Simulation summary

## C8 Cs4 N8 S8 U1 (space group P4/n)
r2SCAN+rVV10 results
single-crystal elastic constant C16: -1.0 GPa

## Ag2 Hf1 Pt3 Se6 (space group P-3m1)
DFT-HSE06 results
calculated minimum direct band gap: 0.74 eV